r²SCAN+rVV10 run on strontium palladium tin antimonide SrPdSnSb (Cmcm) finished: ε″ (interband, 3 eV) = 8.3, ε″ (interband, 5 eV) = 6.4
DFT-r2SCAN run on calcium gold germanide Ca2Au2Ge (C2/c) finished: Fermi-level density of states g(EF) in the presence of SOC = 0.28 per eV per atom
DFT-r2SCAN run on FeBC glass (atomic ratio Fe:B:C = 67:28:5) (remark: a learned potential made the glass) finished: constant-volume specific heat (harmonic approximation, 500 K) = 0.559 J/(g K), constant-volume specific heat (harmonic approximation, 600 K) = 0.573 J/(g K)
SevenNet-l3i5+D3(BJ) (machine-learned potential) run on BeSe (P-3m1) finished: volume per atom = 18.3 Å³/atom
DFT-r2SCAN run on Rb2Na(CO3)2 (R-3m) finished: 2p-projected local density of states at the Fermi level per eV per carbon atom = 0.001, 2p-projected local density of states at the Fermi level per eV per oxygen atom = 1.16
DFT-r2SCAN run on BaMnO2Se (Cmcm), at 600 K finished: κL = 4.1 W m-1 K-1, isotopically pure lattice thermal conductivity = 4.1 W m-1 K-1, lattice thermal conductivity at a crystallite size of 100 nm = 3.6 W m-1 K-1, phonon thermal diffusivity Dph = 2.1 mm²/s, CV/V = 1.91 MJ/(m³ K), heat-capacity-weighted mean anharmonic linewidth relative to frequency (%) = 3.8
r²SCAN+rVV10 run on CuPd(110) deposited on Ca-terminated CaSnO3(010) (remark: this method failed a lab check: a work of adhesion's change between two substrates) finished: W_sep = 1.10 J/m^2, effective work of adhesion min(W_sep, 2γ_metal) = 1.10 J/m^2, equilibrium contact angle = 116 deg
r²SCAN+rVV10 run on Sn2Cl3F (C2/m) finished: hull distance = 108 meV atom⁻¹, atomization energy per atom = 3.39 eV atom⁻¹, crystallographic density Dx = 3.83 g/cm^3, E_form (SOC) = -1.418 eV atom⁻¹
DFT-r2SCAN run on chromium manganese silicide CrMnSi2 (P2_1) finished: density of states at the Fermi level = 0.20 per eV per atom
DFT-HSE06 run on Y2GeTe (R3m) finished: theoretical electronic band gap Eg with SOC included = 0.00 eV
r²SCAN+rVV10 with HSE06 band edges run on 1T-HfS2, Nb replacing Hf (Nb(Hf)) finished: zero-phonon transition energy for hole capture by the q = 0 defect = 1.06 eV, lattice reorganization energy λ (h⁺ capture, initial q = 0) = 0.32 eV, average phonon energy for hole capture in charge state 0 = 34 meV, lower limit of the Huang-Rhys parameter for hole capture at q = 0 = 9.3, classical barrier for nonradiative hole capture in charge state 0 = 0.43 eV, Eem (radiative h⁺ capture, initial charge 0) = 0.74 eV
DFT-r2SCAN run on indium rhodium sulfide In2RhS4 (Imma), absolute temperature 300 K (remark: metallic, and in good metals electrons carry most of the heat; the lattice part leaves out scattering by electrons, so may be too high) finished: κL = 3.6 W m-1 K-1, isotopically pure lattice thermal conductivity = 3.7 W m-1 K-1, lattice thermal conductivity at a crystallite size of 100 nm = 2.2 W m-1 K-1, phonon thermal diffusivity Dph = 2.0 mm²/s, CV/V = 1.78 MJ/(m³ K), heat-capacity-weighted mean anharmonic linewidth relative to frequency (%) = 1.8